Calculated properties

Compound, Space group, System, Method, Result, expt.
chalcopyrite ZnGeN2, -, temperature: 300, HSE06, "lattice thermal conductivity along the most conductive direction at 300 K from the Boltzmann transport equation with HSE06 70.64 W/mK; direction-averaged LTC in the isotopically pure limit at 300 K (phonon BTE at the HSE06 level) 71.81 W/mK; relative contribution of four-phonon processes to the scattering of heat-carrying modes at 300 K, from the Boltzmann transport equation with HSE06 3.1 %; mean free path above which phonons carry half of the heat at 300 K (Boltzmann transport, HSE06) 312.2 nm; κ_ph(300 K) along a from HSE06 Boltzmann transport calculations 62.99 W/mK; lattice thermal conductivity κ_b at 300 K from HSE06 BTE calculations 62.99 W/mK", -
P2O5, "Fdd2, No. 43", -, r2SCAN, formation energy per atom -2.11 eV per atom, "formation enthalpy -3096 kJ/mol for P4O10 (orthorhombic, 298 K)"
Li3ScBi2, P-3m1, (0001) surface, r2SCAN, valence band maximum below the vacuum level 3.08 eV, -
La6Al2CO, Fm-3m, -, r2SCAN, interband part of Im ε(ω) at a photon energy of 3 eV 8.3; interband part of Im ε(ω) at a photon energy of 5 eV 5.9, -
NbRuSb half-Heusler, -, -, HSE06, "valence band complexity factor N_v*K* from HSE06 5.1; hole mass m_h along the lowest-mass direction with the HSE06 hybrid functional 0.69 m_0; HSE06 hole effective mass along the heaviest direction 0.69 m_0; min[E_VB1(k) − E_VB2(k)] for the top two valence bands near the VBM (HSE06) 0.02 eV; assured N_v*K* for holes (HSE06) 5.1; assured m*_DOS,h (HSE06) 2.03 m_0", -
TiSnNbO6, "P-31c, No. 163", -, r2SCAN+U, real part of the dielectric function at 633 nm 2.1; absorptive part ε_2 of the complex permittivity for 633 nm light 1.5, -
FeNi2S4, "I41/amd, No. 141", "Ge_Ni defect, sublattice concentration 1/8", AM05, electronic density of states near the Fermi level (within about 0.4 eV) 0.568 states/eV per atom, -
Hf3ZrSn2C2, "P3m1, No. 156", -, HSE06, computed bandgap 0.00 eV, -